Computed values

According to MACE-MPA-0+D3(BJ) (machine-learned potential), laitakarite (Bi4Se3) has a cell volume V (hexagonal axes) of 632.5 Å³, a number of atoms in the cell of 21 and a volume per atom of 30.12 Å³.
According to revTPSS, Pt2Be2Zn [P4/mbm, No. 127] has a cell volume V of 118.4 Å³ and a number of formula units Z of 2.
At the PET-OMat-S (machine-learned potential) level, AuSb [P21/m, No. 11] shows a cell volume V of 92.41 Å³, a number of formula units Z of 2 and a volume per atom of 23.10 Å³.
At the PBEsol level, Ta8MnMo [P-1, No. 2] shows a cell volume V of 166.7 Å³ and a number of formula units Z of 1.
At the HSE06 level, indium orthotantalate (InTaO4) [P21/c, No. 14] shows a cell volume V of 290.6 Å³ and a number of formula units Z of 4.
At the PBEsol level, In4AlN5 [Imm2] shows a cell volume V of 286.9 Å³ and a number of formula units Z of 2.
At the PBEsol level, Ta3NbCr3 [P-6m2] shows a cell volume V of 105.6 Å³, a number of atoms in the cell of 7 and a volume per atom of 15.09 Å³.
According to r²SCANh, zinc-blende CdSe [F-43m] has a cell volume V (8 atoms) of 229.8 Å³.
At the AM05 level, Na2MgH4 [I4/mmm, No. 139] shows a cell volume V of 178.2 Å³ and a number of formula units Z of 2.
According to PBE+D3(BJ), PSeS [C2/m, No. 12] has a cell volume V (Z = 8) of 496.2 Å³.
According to r²SCAN+D3(BJ), Zn2SeTe [P3m1] has a cell volume V of 100.1 Å³ and a number of atoms in the cell of 4.
According to PBEsol, TiFeTe4 [P2/m, No. 10] (remark: not the ground state) has a cell volume V (Z = 1) of 143.0 Å³.
At the PBEsol level, yttrium monoaluminate (YAlO3) [R-3, No. 148] shows a cell volume V (hexagonal axes, 30 atoms) of 334.9 Å³.
According to r²SCAN+U, Ac2NiTcO6 [P21, No. 4] has a cell volume V (40 atoms) of 522.0 Å³.
According to r²SCAN+U, ZnCoPu2O8 [Cmmm, No. 65] has a cell volume V (Z = 2) of 292.8 Å³.
At the r2SCAN level, TiIr2Ga [P4/mmm, No. 123] shows a cell volume V of 57.48 Å³ and a number of formula units Z of 1.
According to r²SCAN+rVV10, Hg3Te2F2 [I213] has a cell volume V of 707.3 Å³ and a number of formula units Z of 4.
According to r2SCAN, B4AlNAs4 [R3m, No. 160] has a cell volume V (hexagonal axes, Z = 3) of 396.1 Å³.
According to PBEsol, bismuth(III) fluoride (BiF3) [Pnma, No. 62] has a cell volume V (16 atoms) of 213.0 Å³.
According to r²SCAN+rVV10, Ba2TiS4 [P21/m, No. 11] has a cell volume V (14 atoms) of 389.3 Å³.
At the r2SCAN level, Y2MgAu4Al3 [P-4m2, No. 115] shows a cell volume V (10 atoms) of 199.8 Å³ and a volume per atom of 19.98 Å³.
According to PET-MAD-S 1.6 (machine-learned potential), LaAsS [Pnma] has a cell volume V of 290.7 Å³ and a number of formula units Z of 4.
According to PET-OMat-S (machine-learned potential), Hf2WTaO8 [Cmmm, No. 65] has a cell volume V of 304.1 Å³ and a number of atoms in the cell of 24.
At the r2SCAN level, GaTi6N3 [P21/m, No. 11] shows a cell volume V of 250.2 Å³ and a number of formula units Z of 2.